Q: What does r²SCAN with HSE06 band edges give for a Cs antisite on the Cd site (Cs_Cd) in CsCdP3O9 [#62] (remark: further charges may be stable)?
A: The unpaired-electron count n_unp at a net charge of 0 is 1 and the unpaired-electron count n_unp at a net charge of -1 is 0.00.